DFT results

Task: estimate the r2SCAN+rVV10 result for HfBa$_{2}$Te$_{4}$ (P2$_{1}$/m).
Answer: occupation n_5p per Ba atom 6.0, mean energy of the filled barium 5p states measured from the valence band edge -13.10 eV, occupation n_5d per Hf atom 2.9, occupation n_5s per Te atom 1.8, mean energy of the filled tellurium 5s states measured from the valence band edge -10.00 eV and occupation n_5p per Te atom 4.9

Task: estimate the r2SCAN result for Sn$_{2}$Ga$_{9}$In$_{3}$ (Immm).
Answer: occupation n_4p per Ga atom 1.9, Ga 4p-band center vs. E$_{F}$ (occupied states) -3.98 eV, occupation n_5s per Sn atom 1.4, Sn 5s-band center vs. E$_{F}$ (occupied states) -6.58 eV, occupation n_5p per Sn atom 2.2 and Sn 5p-band center vs. E$_{F}$ (occupied states) -3.63 eV

Task: estimate the r2SCAN+rVV10 result for RuC$_{3}$O$_{3}$Br$_{2}$ (C2/m).
Answer: occupation n_4d per Ru atom 6.9, mean energy of the filled ruthenium 4d states measured from the valence band edge -3.19 eV, occupation n_2p per C atom 2.1, mean energy of the filled carbon 2p states measured from the valence band edge -6.31 eV, occupation n_2p per O atom 4.3 and mean energy of the filled oxygen 2p states measured from the valence band edge -6.43 eV

Q: What does r2SCAN give for AuCoSc$_{3}$ (Fmmm)?
A: The occupation n_3d per Sc atom is 1.9, the Sc 3d-band center vs. E$_{F}$ (occupied states) is -1.68 eV, the occupation n_3d per Co atom is 8.0, the Co 3d-band center vs. E$_{F}$ (occupied states) is -1.87 eV, the occupation n_5d per Au atom is 9.6 and the Au 5d-band center vs. E$_{F}$ (occupied states) is -5.20 eV.

Task: estimate the r2SCAN result for Eu(TeO3)Cl (Pnma).
Answer: occupation n_5d per Eu atom 1.2, mean energy of the filled europium 5d states measured from the valence band edge -2.61 eV, occupation n_4f per Eu atom 6.2, mean energy of the filled europium 4f states measured from the valence band edge -0.97 eV, occupation n_5s per Te atom 1.3 and mean energy of the filled tellurium 5s states measured from the valence band edge -7.80 eV

Task: estimate the r2SCAN result for AuPt$_{2}$Si$_{4}$ (R$\bar{3}$m).
Answer: occupation n_5d per Pt atom 8.9, Pt 5d-band center vs. E$_{F}$ (occupied states) -5.30 eV, occupation n_5d per Au atom 9.5, Au 5d-band center vs. E$_{F}$ (occupied states) -5.29 eV, occupation n_3p per Si atom 2.7 and Si 3p-band center vs. E$_{F}$ (occupied states) -4.56 eV

Q: What does r2SCAN give for SrAs$_{2}$P (C2/m)?
A: The occupation n_4s per As atom is 1.7, the As 4s-band center vs. E$_{F}$ (occupied states) is -11.28 eV, the occupation n_4p per As atom is 3.8, the As 4p-band center vs. E$_{F}$ (occupied states) is -3.49 eV, the occupation n_3p per P atom is 3.4 and the P 3p-band center vs. E$_{F}$ (occupied states) is -4.89 eV.

Q: What does r2SCAN+U give for Bi2NiRuO6 (P21/c)?
A: The occupation n_6s per Bi atom is 1.8, the mean energy of the filled bismuth 6s states measured from the valence band edge is -9.23 eV, the occupation n_6p per Bi atom is 1.3, the mean energy of the filled bismuth 6p states measured from the valence band edge is -4.84 eV, the occupation n_3d per Ni atom is 8.2 and the mean energy of the filled nickel 3d states measured from the valence band edge is -4.01 eV.

Q: What does r2SCAN give for Fe3B4 (Immm)?
A: The occupation n_3d per Fe atom is 6.8, the Fe 3d-band center vs. E$_{F}$ (occupied states) is -3.01 eV, the occupation n_2p per B atom is 2.7 and the B 2p-band center vs. E$_{F}$ (occupied states) is -6.14 eV.

Task: estimate the r2SCAN+rVV10 result for Ba3Ir (Cmmm).
Answer: occupation n_5p per Ba atom 6.0, Ba 5p-band center vs. E$_{F}$ (occupied states) -13.98 eV, occupation n_5d per Ir atom 8.9 and Ir 5d-band center vs. E$_{F}$ (occupied states) -1.75 eV

Q: What does r2SCAN+rVV10 give for C$_{13}$H$_{16}$O$_{3}$Si (Cc)?
A: The occupation n_2p per O atom is 4.3 and the mean energy of the filled oxygen 2p states measured from the valence band edge is -4.46 eV.

Task: estimate the r2SCAN result for Sc4NiRh2Ga (R-3m).
Answer: occupation n_3d per Sc atom 1.8, Sc 3d-band center vs. E$_{F}$ (occupied states) -2.30 eV, occupation n_3d per Ni atom 8.9, Ni 3d-band center vs. E$_{F}$ (occupied states) -2.01 eV, occupation n_4d per Rh atom 8.4 and Rh 4d-band center vs. E$_{F}$ (occupied states) -2.80 eV

Q: What does r2SCAN give for CeAl2Ge2 (P-3m1)?
A: The occupation n_4s per Ge atom is 1.2, the Ge 4s-band center vs. E$_{F}$ (occupied states) is -9.27 eV, the occupation n_4p per Ge atom is 3.1 and the Ge 4p-band center vs. E$_{F}$ (occupied states) is -3.37 eV.

Q: What does r2SCAN+rVV10 give for LiNH$_{7}$B (Pnma)?
A: The occupation n_2p per B atom is 2.9, the mean energy of the filled boron 2p states measured from the valence band edge is -0.96 eV, the occupation n_2p per N atom is 4.4, the mean energy of the filled nitrogen 2p states measured from the valence band edge is -3.21 eV, the occupation n_1s per H atom is 0.8 and the mean energy of the filled hydrogen 1s states measured from the valence band edge is -2.89 eV.

Task: estimate the r2SCAN result for LaY2Mg2 (Cmcm).
Answer: occupation n_5d per La atom 2.7, La 5d-band center vs. E$_{F}$ (occupied states) -1.09 eV, occupation n_4f per La atom 0.1, La 4f-band center vs. E$_{F}$ (occupied states) -0.57 eV, occupation n_4d per Y atom 2.2 and Y 4d-band center vs. E$_{F}$ (occupied states) -0.94 eV

Q: What does r2SCAN give for Pd$_{2}$La$_{2}$O$_{7}$ (Fd$\bar{3}$m)?
A: The occupation n_2p per O atom is 4.8 and the mean energy of the filled oxygen 2p states measured from the valence band edge is -2.58 eV.